First-principles data

Cu₆Pd₆Y (#71) was studied in r2SCAN, where its V_zz at the Y nucleus equals 2.60 ×10²¹ V/m² and its asymmetry parameter of the electric field gradient at Y equals 0.05.
Within r²SCAN+rVV10, CdCsNdTe₃ (#63) is found to have a V_zz at the Cs nucleus of 2.06 ×10²¹ V/m², an asymmetry parameter of the electric field gradient at Cs of 0.33, a magnitude of the Cs quadrupole coupling constant of 0.171 MHz, a highest Cs NQR frequency of 0.036 MHz, a V_zz at the Cd nucleus of -5.30 ×10²¹ V/m² and an asymmetry parameter of the electric field gradient at Cd of 0.36.